Simulation summary

As interstitial migration in bulk 2H-tungsten(IV) sulfide (1- charge state) was studied in HSE06 (remark: In r2SCAN a form with the displaced host atom further from the guest, or the host further rearranged, lies up to 0.3 eV below the lowest compact form), where its migration barrier in the (0 0 1) plane equals 1.16 eV.